monoclinic Zn$_2$Si$_2$AsP$_3$ in C2, no. 5, (100)-oriented surface, terminated by half a plane of P, with ZnSi beneath
functional: r2SCAN meta-GGA
E − E$_{VBM}$ of occupied surface states: 0.12 eV
bulk CBM minus lowest unoccupied surface-state energy: 0.49 eV
half the trace of the surface stress tensor (tensile positive): 1.2 N/m

Heusler NbCo$_2$Ga
functional: DFT-LDA
net magnetization: 0.4 μB/atom
measured: saturation moment per atom 0.347 μB (L2_1)

tetragonal Ti$_3$FeCo$_2$ in P4/mmm, no. 123
functional: r2SCAN meta-GGA
Fe-site V$_{zz}$: 0.63 ×10²¹ V/m²
EFG asymmetry (Fe): 0.00
Co-site V$_{zz}$: -0.31 ×10²¹ V/m²
EFG asymmetry (Co): 0.00
modulus of the cobalt nuclear quadrupole coupling e²Qq/h: 3.11 MHz
position of the highest-frequency peak in the cobalt NQR spectrum: 0.666 MHz

Ti4ZnGe7 in I-4m2, neutral Ge-on-Ti antisite (10-fold site), 48-atom cell
functional: DFT-LDA
density of states within about 0.4 eV of the Fermi energy: 0.423 states/eV per atom